DFT results

InNbTi₆ [Pm3̄] was studied in r2SCAN, where its magnetic moment equals 0.00 μB/atom.
Within r2SCAN shifted to the HSE06 gap, Rb₃SiH₇ [P4/mbm] is found to have a direct absorption onset at α = 1 μm⁻¹ of 4.33 eV, a calculated absorption onset relative to the band gap of 0.45 eV, a direct absorption onset at α = 10 μm⁻¹ of 5.03 eV, a 589 nm absorption coefficient due to k-conserving transitions of 0.00 per μm and a maximum theoretical PV efficiency for a 0.5-micrometer-thick absorber (direct absorption only) of 0.0 %.
ZnRhTiMg [P4mm] was studied in r2SCAN, where its elastic modulus c11 equals 163 GPa, its elastic modulus c12 equals 70.9 GPa, its elastic modulus c13 equals 72.1 GPa, its elastic modulus c33 equals 132 GPa, its elastic modulus c44 equals 74.7 GPa and its elastic modulus c66 equals 81.1 GPa.
Holes in CaZn7O8 [P3m1] was studied in HSE06 + SOC, where its thermoelectric power at 300 K and a carrier density of 1e+18 cm⁻³ equals 686 μV K⁻¹, its thermoelectric power at 300 K and a carrier density of 1e+19 cm⁻³ equals 488 μV K⁻¹, its thermoelectric power at 300 K and a carrier density of 1e+20 cm⁻³ equals 294 μV K⁻¹ and its thermoelectric power at 300 K and a carrier density of 1e+21 cm⁻³ equals 124 μV K⁻¹.
LaNi2Zn4 [P42/mnm] was studied in r2SCAN, where its ε′(633 nm) equals -4.5 and its imaginary part of the dielectric function at 633 nm equals 22.
Within r2SCAN+rVV10, NiIrGe [P4/nmm] is found to have a DOS near E_F (about ±0.2 eV) of 0.881 states/eV per atom.
Within SevenNet-0 (machine-learned potential), Sc₄C [Cmce] is found to have a B_0 of 63 GPa.
VCoRu2 [P4/mmm] was studied in r2SCAN, where its zz component of the V electric-field-gradient tensor in its principal axis system equals -0.68 ×10²¹ V/m², its asymmetry parameter of the electric field gradient at V equals 0.12, its V quadrupolar coupling magnitude equals 0.850 MHz, its highest NQR transition frequency for V equals 0.182 MHz, its zz component of the Co electric-field-gradient tensor in its principal axis system equals 2.83 ×10²¹ V/m² and its asymmetry parameter of the electric field gradient at Co equals 0.09.
Within HSE06, with r2SCAN's spin-orbit correction, PbNa₄O₄ [Cmcm] (wavelength: 213, thickness: 1200, diameter: 40, bias: 3, gap: HSE06, bands: semilocal) is found to have a calculated photodiode band gap of 2.90 eV.
Zr₃Ga deposited on amorphous ZrO₂ was studied in r2SCAN with HSE06 band edges (remark: a learned potential made the glass; doubtful), where its hole barrier height equals 4.088 eV.
Within SevenNet-l3i5 (machine-learned potential), Zn₂BeCdO₄ [I4̄2m] is found to have a C44 of 73.74 GPa, a ν_VRH of 0.345, a longitudinal acoustic velocity (polycrystalline average) of 5.912 km/s, an aggregate shear-wave velocity V_S of 2.877 km/s and a Debye temperature from elastic constants of 425.4 K.
Within r2SCAN+rVV10, cubic PbTiO₃(110) deposited on CuGaS₂(101) is found to have an ideal work of separation (W_sep) of 0.885 J/m^2, a closest atomic contact across the interface of 1.86 Å and an interface dipole of -1.68 eV.
RuAlTi [Pmma] (m/n superlattice, m = 2, n = 2) was studied in HSE06, where its calculated band gap E_g equals 0.00 eV.
Within r2SCAN, Zn₃Pd₂Sc₃ [P6̄2m] (remark: metallic, and in good metals electrons carry most of the heat) is found to have a Pugh's ratio B/G of 3.16, a P-wave velocity V_P of 4.60 km/s, a shear wave velocity of 2.17 km/s, a v_m of 2.44 km/s, a T_Debye of 278 K and a κ_L,min of 0.72 W/(m K).
Within r2SCAN+rVV10, the Tl(101̄0)/monolayer WSSe (S side down) contact is found to have a W_ad (unrelaxed) of 0.417 J/m^2, an interlayer distance of 2.98 Å, a work function Φ of the contact of 3.64 eV and a vacuum level shift on adding the 2D layer of -0.0432 eV.
GaAgSiSe₄ [I4̄] was studied in HSE06, where its calculated band gap E_g equals 2.80 eV. When GaAgSiSe4 (orthorhombic) is measured, the band gap is 2.33 eV (300 K).